| compound | space group | functional | result |
|---|---|---|---|
| GeSe2 | Fdd2 | r2SCAN+rVV10 | α_V/3 at 1000 K 12.1 10⁻⁶/K |
| MgNb2O6 | Pbcn | r²SCAN | α_V/3 at 100 K 1.9 10⁻⁶/K; α_V/3 at 200 K 4.8 10⁻⁶/K; α_V/3 at room temperature 6.3 10⁻⁶/K; α_V/3 at 400 K 7.1 10⁻⁶/K; α_V/3 at 500 K 7.6 10⁻⁶/K; α_V/3 at 700 K 8.0 10⁻⁶/K |
| orthorhombic GdO3V | - | r2SCAN+U | α_V/3 at 1000 K 8.8 10⁻⁶/K; α_V/3 at 1300 K 8.9 10⁻⁶/K |
| fct FePt | - | r²SCAN | α_V/3 at 100 K 8.3 10⁻⁶/K; α_V/3 at 200 K 10.9 10⁻⁶/K; α_V/3 at room temperature 11.6 10⁻⁶/K; α_V/3 at 400 K 11.8 10⁻⁶/K; α_V/3 at 500 K 12.0 10⁻⁶/K; α_V/3 at 700 K 12.2 10⁻⁶/K |